We ran DFT (PBEsol) on H₂RbSn (C2) (lattice parameters set to RbGeH₂ values) and found that its lowest optical phonon frequency at Γ (imaginary shown as negative) is 46.60 cm⁻¹, its average ε∞ is 4.487 and its n_avg (long-wavelength limit, mean over directions) is 2.118.